DFT results

formula & space group & theory & remark & result \\
\hline
Ca3LaSbTe3 & Pmma, orthorhombic & r²SCAN & - & total magnetic moment per formula unit 0.00 μB \\
Mn2O2(SeO3) & P21/m, monoclinic & r2SCAN+U+rVV10 & - & net magnetic moment 0.00 μB per formula unit \\
Hg3Br2 & C2/m, monoclinic & r2SCAN+D4 & - & magnetic moment 0.00 μB/formula unit \\
Mo2Ni3Si Laves phase & - & r²SCAN & the magnetic order is undecided & magnetic moment per formula unit 0.00 μB \\
CrMn2AlN & P4/mmm & LDA & another spin order may be lower & magnetic moment 2.08 μB per formula unit \\
BaAgCrTe3 & P21/m, monoclinic & HSE06 & other calculations of this phase find no net moment & net magnetic moment 3.0 μB/formula unit \\
WTi2S6 & P-31m, trigonal & LDA & - & net magnetic moment 0.00 μB/formula unit \\
Cd2AlCr3S8 & R-3m, rhombohedral & WC & another spin order may be lower & magnetic moment 9.00 μB/formula unit \\